Computed values

monoclinic In$_3$AsS$_3$(010) surface in Cm (10.1 Å slab) was studied in PET-OMat-S (machine-learned potential), where its specific surface energy equals 0.33 J/m^2. Within r²SCAN+U, orthorhombic Mo$_2$NF$_3$(031) surface in Amm2 (remark: may be polar) is found to have a specific surface energy of 0.64 J/m^2. triclinic Ta$_2$NbMn$_9$ in P1 was studied in r2SCAN, where its Nb-site V$_{zz}$ equals -3.98 ×10²¹ V/m², its electric field gradient asymmetry η at the niobium nucleus equals 0.45, its modulus of the niobium nuclear quadrupole coupling e²Qq/h equals 30.8 MHz and its Nb NQR frequency ν$_{NQR}$ (highest line) equals 5.05 MHz. β-silver metavanadate in C2/m was studied in HSE06, where its calculated smallest direct gap equals 3.38 eV and its calculated E$_g$^SOC equals 3.29 eV. FeSi in Pm-3m was studied in WC, where its average volume per atom equals 10.3 Å³ per atom. hexagonal Mo$_2$N$_3$(0001) surface in P6$_3$/mcm was studied in r²SCAN+rVV10, where its specific surface energy equals 2.59 J/m^2. Electrons in Li8N2Te in I41md was studied in HSE06 + SOC, where its Seebeck coefficient S at T = 900 K and doping concentration 1e+18 cm⁻³ equals -719 uV/K, its Seebeck coefficient S at T = 900 K and doping concentration 1e+19 cm⁻³ equals -521 uV/K, its Seebeck coefficient S at T = 900 K and doping concentration 1e+20 cm⁻³ equals -324 uV/K and its Seebeck coefficient S at T = 900 K and doping concentration 1e+21 cm⁻³ equals -136 uV/K. Mg4NbPd5 in P4/mmm was studied in r2SCAN, where its imaginary dielectric function ε$_2$ (interband only) at 3 eV equals 8.7 and its imaginary dielectric function ε$_2$ (interband only) at 5 eV equals 6.4.